{"formula": "CsPdO6I", "sg": "P312", "xc": "DFT (PBEsol)", "unit cell volume (9 atoms) [Å³]": 156.4, "volume per atom [Å³]": 17.38}
{"formula": "In2GaAlSb4", "sg": "I-4", "xc": "MS-B86bl", "volume of the unit cell [Å³]": 518.9, "number of atoms in the cell": 16}
{"formula": "La3SnC2", "sg": "I4/mmm", "xc": "AM05", "unit cell volume (12 atoms) [Å³]": 290.5}
{"formula": "SnPt2Se6", "sg": "C2/m", "xc": "PBE+D3(BJ)", "cell volume V (18 atoms) [Å³]": 409.9}
{"formula": "Ga5P4Sb", "sg": "R3m", "xc": "GFN1-xTB (tight binding)", "volume of the conventional unit cell (hexagonal axes) [Å³]": 710.7, "number of atoms in the cell": 30, "volume per atom [Å³]": 23.69}
{"formula": "HfFe5", "sg": "F-43m", "xc": "DFT-LDA", "cell volume (Z = 4) [Å³]": 286.3}
{"formula": "ScCo4Al8", "sg": "I4/mmm", "xc": "r2SCAN meta-GGA", "unit-cell volume (Z = 2) [Å³]": 355.2}
{"formula": "calcium orthovanadate", "sg": "R-3m", "xc": "r2SCAN meta-GGA", "volume of the conventional unit cell (hexagonal axes, 39 atoms) [Å³]": 497.2}
{"formula": "Pt5Al3", "sg": "Pbam", "xc": "HSE06 hybrid DFT", "cell volume [Å³]": 231.3, "number of atoms in the cell": 16}
{"formula": "TlAlPo2", "sg": "I4/mcm", "xc": "r2SCAN meta-GGA", "unit cell volume (Z = 4) [Å³]": 543.5, "volume per atom [Å³]": 33.97}
{"formula": "lithium persulfide", "sg": "P-62m", "xc": "PW91", "unit cell volume (12 atoms) [Å³]": 209.0}
{"formula": "FeNi2Te4", "sg": "Fd-3m", "xc": "MACE-MPA-0 (machine-learned potential)", "unit cell volume [Å³]": 1203, "number of formula units Z": 8, "volume per atom [Å³]": 21.49}
{"formula": "Al5Se8", "sg": "F-43m", "xc": "DFT (PBEsol)", "volume of the conventional unit cell [Å³]": 1116, "number of atoms in the cell": 52}
{"formula": "Y2ZnNiSe5", "sg": "Cmc2_1", "xc": "r²SCAN+rVV10", "volume of the conventional unit cell (Z = 4) [Å³]": 799.9}
{"formula": "Na3Ni10O20", "sg": "P2/m", "xc": "r²SCAN+rVV10", "unit cell volume (Z = 1) [Å³]": 373.6, "volume per atom [Å³]": 11.32}
{"formula": "jadarite (NaLiHSiB3O8)", "xc": "r2SCAN meta-GGA", "conventional cell volume (Z = 4) [Å³]": 591.0}
{"formula": "Zr2PtS2Se4", "sg": "P3m1", "xc": "rVV10", "unit cell volume (9 atoms) [Å³]": 214.9, "volume per atom [Å³]": 23.88}
{"formula": "Li3Ni2TiO6", "sg": "C2/m", "xc": "r²SCAN+U", "unit cell volume (Z = 2) [Å³]": 211.4}
{"formula": "TiCo2Mn", "sg": "Fm-3m", "xc": "vdW-DF-cx", "unit-cell volume (Z = 4) [Å³]": 191.6, "volume per atom [Å³]": 11.97}
{"formula": "In4PAs3", "sg": "P-43m", "xc": "DFT (PBEsol)", "conventional cell volume [Å³]": 220.3, "number of atoms in the cell": 8}
{"formula": "CoPd3", "sg": "P4/mmm", "xc": "DFT (PBEsol)", "unit-cell volume [Å³]": 55.35, "number of atoms in the cell": 4}
{"formula": "LiPdAu6", "sg": "I4/mmm", "xc": "PET-OMat-S (machine-learned potential)", "volume of the conventional unit cell (Z = 2) [Å³]": 272.4}
{"formula": "Cs2AgF5", "sg": "P4/mmm", "xc": "DFT-LDA", "unit cell volume [Å³]": 159.0, "number of atoms in the cell": 8}
{"formula": "Ba2CPNBr2", "sg": "Cm", "xc": "MS2", "cell volume [Å³]": 428.0, "number of formula units Z": 2, "volume per atom [Å³]": 30.57}